DFT results

DFT-r2SCAN run on Ni1 Rh2 Ta1 (No. 123) finished: bulk modulus B_0 = 266 GPa
DFT-PBEsol run on Pd2 Sc3 Zn1 (No. 123) finished: bulk modulus B_0 = 107 GPa
r2SCAN+rVV10 run on CuO (Cmce), on the lattice of SnO finished: DOS within ~0.4 eV of E_F = 0.684 states/eV per atom, spin polarization P close to the Fermi level = -87.16 %, maximum spin magnetic moment on a single atom = 0.534 Bohr magnetons; vs measured: unstrained CuO (phase not stated): ordered moment 0.68 μB (for Cu, very low temperature)
HSE06 with spin-orbit coupling run on Ba3 Bi1 C4 F3 O12 Rb4 Se1 (No. 25) finished: CB-edge spin splitting Δ_c from HSE06 = 650 meV, HSE06 k-linear spin-splitting coefficient at the CBM = 8.21 eV Å, Rashba-like share of the spin pattern at the bottom of the conduction band (HSE06 hybrid functional) = 70 %, fraction of the CBM spin texture along a single axis (HSE06) = 96 %, overall single-axis fraction of the CBM spin texture (HSE06) = 96 %, valley splitting energy at the top of the valence band with the HSE06 hybrid functional = 0.000 meV
DFT-r2SCAN run on O8 Rh3 W1 (No. 71) finished: formation energy = -1.38 eV/atom
r2SCAN+rVV10 run on film of ruthenium monosilicide (100) [P2₁3] on MgAl₂Se₄(0001) [R-3m] finished: interface separation energy = 0.669 J/m2, minimum interfacial distance = 2.52 Å, interfacial dipole = 0.632 eV
DFT-r2SCAN run on Ni4 Y3 Zn2 (No. 38) finished: Y 4d electron count per atom (filled states) = 2.4, band center ε_4d − E_F of occupied Y states = -2.28 eV, Ni 3d electron count per atom (filled states) = 8.9, band center ε_3d − E_F of occupied Ni states = -1.80 eV, Zn 3d electron count per atom (filled states) = 9.9, band center ε_3d − E_F of occupied Zn states = -7.29 eV
HSE06 + spin-orbit coupling run on Cs2 H4 Pd1 (No. 136), conduction electrons finished: thermopower at 600 K for a doping level of 1e+18 cm⁻³ = -670 uV/K, thermopower at 600 K for a doping level of 1e+19 cm⁻³ = -473 uV/K, thermopower at 600 K for a doping level of 1e+20 cm⁻³ = -280 uV/K, thermopower at 600 K for a doping level of 1e+21 cm⁻³ = -119 uV/K
DFT-r2SCAN run on Ag1 Au2 In1 (No. 139) finished: CIELAB lightness = 89, CIELAB red-green coordinate a* = 1, yellowness (b*) = 4, C* value in CIELAB color space = 4
DFT-r2SCAN run on P3 Ta2 (No. 187) finished: phonon-limited basal-plane resistivity at room temperature = 88.47 μΩ-cm, phonon resistivity ρ_ph parallel to c at room temperature = 171.0 μΩ-cm, λ = 0.941, conduction-electron mean free path at room temperature = 1.979 nm
r2SCAN+rVV10 run on As1 Ba2 Ga1 Sb1 (No. 11) finished: real part of the relative permittivity at 633 nm = 7.3, imaginary relative permittivity (2nk) at 633 nm = 6.3
DFT-r2SCAN run on Bi1 Ge1 O6 Sb1 (No. 163) finished: bulk modulus B_0 = 159 GPa